DFT results

Calculations on cadmoselite (cadmium selenide) with SCAN yield a volume of the conventional unit cell (4 atoms) of 114.2 Å³ and a volume per atom of 28.54 Å³.
Calculations on Cs4 S5 Sb2 (Cm) with r2SCAN+rVV10 yield a volume of the conventional unit cell of 845.0 Å³ and a number of formula units Z of 2.
With PBE, we obtain for fcc cobalt a volume of the conventional unit cell of 44.10 Å³ and a number of atoms in the cell of 4.
With r2SCAN, we obtain for Co6 Cr1 Ga5 (Cmmm) a volume of the conventional unit cell of 279.6 Å³ and a number of formula units Z of 2.
Calculations on Ba1 O5 Pd1 Tb2 (Pnma) with r2SCAN yield a volume of the conventional unit cell (Z = 4) of 521.6 Å³.
With PBE, we obtain for Ag3 Sb1 Se3 (R3c) a volume of the conventional unit cell (hexagonal axes) of 1090 Å³ and a number of formula units Z of 6.
Calculations on Nb1 Pd1 Zn2 (P4/mmm) with HSE06 yield a volume of the conventional unit cell (4 atoms) of 60.34 Å³.
Calculations on Al1 B6 N4 P3 (Cm) with PET-MAD-S 1.6 (machine-learned potential) (remark: doubtful: it relaxed to a cell whose proportions differ from the given one's by over 8%) yield a volume of the conventional unit cell (Z = 2) of 261.3 Å³.
With HSE06, we obtain for Pb1 Se3 Te1 Zn3 (Pmm2) a volume of the conventional unit cell of 225.7 Å³, a number of atoms in the cell of 8 and a volume per atom of 28.21 Å³.
With PBE, we obtain for Ca2 O6 Pb1 Sn1 (Fm-3m) a volume of the conventional unit cell of 572.7 Å³, a number of atoms in the cell of 40 and a volume per atom of 14.32 Å³.
Calculations on Cs4 Mg1 Te8 Zn5 (I222) with r2SCAN yield a volume of the conventional unit cell of 1288 Å³ and a number of formula units Z of 2.
With LDA, we obtain for ordered Sn0.5Ge0.5S0.25Se0.75 (Pm) a volume of the conventional unit cell of 184.7 Å³ and a number of atoms in the cell of 8.